Computed values

formula, space group, system, method, electronic heat capacity coefficient γ [mJ/(mol K²)], experiment
tetragonal CrB, I41/amd, "(100) surface, 4.3 Å film", PBEsol+DMFT, 16.858, -
CuCo3Ru (11-20) surface, #160, 3.8 Å film, PBEsol+DMFT, 114.40, -
RhTi3 (001) surface, #63, 13.1 Å film, PBEsol+DMFT, 14.328, -
In2Au3Pd3, #47, -1% uniaxial strain along [001], PBEsol+DMFT, 5.720, -
Ba2Mg4CoPt, Amm2, 1 + 1 superlattice, PBEsol+DMFT, 17.968, -
Ti6O, #162, -, PBEsol+DMFT, 13.531, -
Hf2Ti2O, P4/mmm, -1% uniaxial strain along [110], PBEsol+DMFT, 10.120, -
CoFeZrSi, #93, -, PBEsol+DMFT, 11.020, -
Al2PdFe2B2, #65, -0.8% biaxial strain in the (001) plane, PBEsol+DMFT, 37.667, -
perovskite RuYO3 (001) surface, -, 10.2 Å film, PBEsol+DMFT, 25.385, -
Ag3Co4Ir, #156, -, PBEsol+DMFT, 87.52, -
GaCo4Y, #216, -, PBEsol+DMFT, 81.42, -
AgCoBa2C, #123, at 1.5 GPa, PBEsol+DMFT, 17.560, -
ordered W0.75Mo0.25N, #31, -, PBEsol+DMFT, 2.316, -
IrCrTa2, #123, -, PBEsol+DMFT, 7.048, -
Ti2YLaO6, #123, -, PBEsol+DMFT, 13.19, -
Mg2Co2Ga, Immm, -, PBEsol+DMFT, 25.160, -
C15 Cr2Nb, -, -1% uniaxial strain along [110], PBEsol+DMFT, 10.767, -
Cr2W (001) surface, #139, 17.6 Å film, PBEsol+DMFT, 17.604, -
CoFe3TaZr, #160, -, PBEsol+DMFT, 37.086, -
AlZnNi4, #12, -, PBEsol+DMFT, 12.906, -
Al2Rh6B, #225, -, PBEsol+DMFT, 18.189, -
CsCl-type RuTi, -, -0.5% uniaxial strain along [111], PBEsol+DMFT, 1.316, -
TaCo2Si3, #115, -, PBEsol+DMFT, 6.174, -
Nb2ScSi, #123, -, PBEsol+DMFT, 8.500, -
CoCrV2, #123, -, PBEsol+DMFT, 16.616, -
A15 SnV3, #223, -, PBEsol+DMFT, 20.860, -
Mo6N, #162, -, PBEsol+DMFT, 14.917, -
Co4Al3Si, P4/mmm, -, PBEsol+DMFT, 23.440, -
V3Ti2Si4 (100) surface, #14, 12.1 Å film, PBEsol+DMFT, 15.993, -
cubic Laves phase Rh2La, -, -, PBEsol+DMFT, 3.783, Sommerfeld coefficient = 6.39 mJ/(mol K²)
Co2Pt2Ni3, Cm, -, PBEsol+DMFT, 129.22, -